DFT results

Li4ClI3 (P3m1) by PBE+D3(BJ) -> unit cell volume 221.3 Å³, number of formula units Z 1
WZrSiN (R3m) by r²SCAN -> conventional cell volume (hexagonal axes, Z = 3) 171.0 Å³
RhPO4 (C2/m) by r²SCAN -> volume of the unit cell (48 atoms) 518.9 Å³
LuAc3O6 (Cm) by r²SCAN -> unit cell volume 347.8 Å³, number of formula units Z 2
IrRu (P-6m2) by PBEsol -> volume of the unit cell 27.38 Å³, number of formula units Z 1, volume per atom 13.69 Å³
YLa2Sb2 (P4/mbm) by PBEsol -> volume of the conventional unit cell 303.0 Å³, number of formula units Z 2
RbLuMnTe3 (Cmcm) by r²SCAN+rVV10 -> conventional cell volume 799.7 Å³, number of formula units Z 4
AlGa2BP4 (Pm) by PET-OMat-S+D3(BJ) (machine-learned potential) -> cell volume V (Z = 1) 142.2 Å³, volume per atom 17.78 Å³
Cd2PbS3 (P3m1) by PBEsol -> unit cell volume 165.9 Å³, number of formula units Z 1, volume per atom 27.66 Å³
Au2O2F6 (P-31m) by r²SCAN+rVV10 -> unit-cell volume (10 atoms) 208.2 Å³
zinc-blende SiGe by GFN1-xTB (tight binding) -> volume of the conventional unit cell 185.1 Å³, number of formula units Z 4
CuAu-ordered InCuSe2 by r²SCAN+D3(BJ)-ATM -> unit cell volume 97.10 Å³, number of atoms in the cell 4